Simulation summary

HfZrPtCu (space group #38) was studied in DFT (r2SCAN), where its energy above hull equals 23 meV/atom, its cohesive energy equals 6.08 eV/atom, its states at Fermi level equals 0.70 per eV per atom, its unenhanced Sommerfeld coefficient equals 6.60 mJ/(mol K²), its density equals 12.07 g/cm³ and its formation energy with spin-orbit coupling equals -0.675 eV/atom.
Sc4Cu2In5 (space group #10) was studied in DFT (r2SCAN), where its energy above hull equals 20 meV/atom, its cohesive energy equals 3.71 eV/atom, its states at Fermi level equals 0.49 per eV per atom, its unenhanced Sommerfeld coefficient equals 12.6 mJ/(mol K²) and its density equals 6.41 g/cm³.
SnFe3Ge2 (space group #191) was studied in PBEsol+DMFT, where its electronic heat capacity coefficient γ equals 136.08 mJ/(mol K²).
La3Cu3As4 (space group #220) was studied in a learned potential, quasi-harmonic to first order, at constant pressure, on a structure that the potential relaxed and DFT didn't, where its heat capacity at constant pressure at 300 K by a learned potential equals 244 J/(mol K).
Within DFT (r2SCAN), Ta4Nb3Au2 (space group #12) is found to have an energy above hull of 91 meV/atom, a cohesive energy of 6.47 eV/atom, a states at Fermi level of 0.84 per eV per atom, an unenhanced Sommerfeld coefficient of 17.73 mJ/(mol K²), a density of 14.47 g/cm³ and a formation energy with spin-orbit coupling of -0.050 eV/atom.
Ti2Cu3Al (space group P63/mmc) was studied in PBEsol+DMFT, where its electronic heat capacity coefficient γ equals 44.562 mJ/(mol K²).
Zr3ScCo8Al4 (space group #221) was studied in PBEsol+DMFT, where its electronic heat capacity coefficient γ equals 54.80 mJ/(mol K²).
The (001) surface of NiSbTe (space group P213) (9.4 Å film) was studied in PBEsol+DMFT, where its electronic heat capacity coefficient γ equals 4.458 mJ/(mol K²).
Within DFT (r2SCAN), Sr2Ir4ZnGe3 (space group #115) is found to have an energy above hull of 7 meV/atom, a cohesive energy of 5.15 eV/atom, a states at Fermi level of 0.34 per eV per atom, an unenhanced Sommerfeld coefficient of 8.0 mJ/(mol K²), a density of 10.93 g/cm³ and a formation energy with spin-orbit coupling of -0.607 eV/atom.
Within DFT (r2SCAN), AgCrIrO6 (space group #163) is found to have an energy above hull of 131 meV/atom, a cohesive energy of 4.42 eV/atom, a states at Fermi level of 0.46 per eV per atom, an unenhanced Sommerfeld coefficient of 9.81 mJ/(mol K²), a density of 7.27 g/cm³ and a formation energy with spin-orbit coupling of -1.041 eV/atom.
Sr2Pt3O9 (space group #197) was studied in DFT (r2SCAN), where its isochoric heat capacity (50 K) equals 50 J/(mol K), its isochoric heat capacity (100 K) equals 112 J/(mol K), its isochoric heat capacity (200 K) equals 209 J/(mol K), its isochoric heat capacity (298 K) equals 265 J/(mol K), its isochoric heat capacity (600 K) equals 323 J/(mol K) and its isochoric heat capacity (1000 K) equals 339 J/(mol K).
Within DFT (r2SCAN), Li3Sc3SnGe2 (space group #189) is found to have an energy above hull of 0.0 meV/atom, a cohesive energy of 3.81 eV/atom, a states at Fermi level of 0.12 per eV per atom, an unenhanced Sommerfeld coefficient of 2.52 mJ/(mol K²), a density of 4.24 g/cm³ and a formation energy with spin-orbit coupling of -0.717 eV/atom.